Calculated properties

Task: estimate the r2SCAN+rVV10 with HSE06 band edges result for a cubic ScAl₃(100) contact on cubic SrO(100) (remark: this method failed a lab check: a barrier's change between two metals on one substrate).
Answer: electron barrier 1.21 eV and hole barrier 3.56 eV

Q: What does r2SCAN with HSE06 band edges give for a Pt/InGaAs₂(110) Schottky junction (remark: this method failed a lab check: a barrier's change between two contacts on one III–V crystal; this method failed a lab check: a barrier's change between two nitrides or other such compounds on Si or Ge)?
A: The electron barrier is 0.10 eV and the hole barrier is 0.42 eV.

Task: estimate the r2SCAN with HSE06 band edges result for a LaOs₂/AlGaN₂(0001) Schottky junction (remark: this method failed its lab check).
Answer: electron barrier 0.85 eV and hole barrier 3.34 eV

Task: estimate the r2SCAN+rVV10 with HSE06 band edges result for a fcc Rh(100) contact on cubic BaO(100) (remark: this method failed a lab check: a barrier's change between two metals on one substrate).
Answer: electron barrier 0.808 eV and hole barrier 2.42 eV